Simulation summary

compound & space group & method & result \\
\hline
tetragonal Al$_4$CeIrSi$_2$ & P4/mmm & DFT-r2SCAN & elastic constant (C11) 201 GPa; elastic constant (C12) 63.1 GPa; elastic constant (C13) 64.2 GPa; elastic constant (C33) 187 GPa; elastic constant (C44) 75.3 GPa; elastic constant (C66) 38.5 GPa \\
tetragonal Ca$_3$Pt$_4$Sr & P4/mmm & DFT-r2SCAN & elastic constant (C11) 112 GPa; elastic constant (C12) 43.0 GPa; elastic constant (C13) 65.2 GPa; elastic constant (C33) 92.7 GPa; elastic constant (C44) 32.4 GPa; elastic constant (C66) 15.7 GPa \\
Ag5As & Amm2 & DFT-r2SCAN & elastic constant (C11) 144 GPa; elastic constant (C12) 73.2 GPa; elastic constant (C13) 78.1 GPa; elastic constant (C22) 132 GPa; elastic constant (C23) 87.8 GPa; elastic constant (C33) 123 GPa \\
monoclinic C$_6$H$_6$NNaO$_3$S & P2$_1$/c & r2SCAN+rVV10 & elastic constant (C11) 28.6 GPa; elastic constant (C12) 9.2 GPa; elastic constant (C13) 7.8 GPa; elastic constant (C22) 33.8 GPa; elastic constant (C23) 14.6 GPa; elastic constant (C33) 31.3 GPa \\
orthorhombic B$_5$Be$_2$O$_{11}$Y & Pna2$_1$ & DFT-r2SCAN & elastic constant (C44) 62.5 GPa; elastic constant (C55) 52.9 GPa; elastic constant (C66) 59.7 GPa \\
monoclinic Al$_2$Li$_2$S$_3$Se & C2 & DFT-r2SCAN & elastic constant (C46) 4.6 GPa \\
Be3Fe4Si3O12Se & P2 & r2SCAN+U & elastic constant (C44) 51.6 GPa; elastic constant (C55) 55.6 GPa; elastic constant (C66) 54.6 GPa; elastic constant (C15) -3.9 GPa; elastic constant (C25) -2.9 GPa; elastic constant (C35) -1.9 GPa \\
NbVCo & Imma & DFT-r2SCAN & elastic constant (C11) 316 GPa; elastic constant (C12) 119 GPa; elastic constant (C13) 181 GPa; elastic constant (C22) 345 GPa; elastic constant (C23) 132 GPa; elastic constant (C33) 306 GPa \\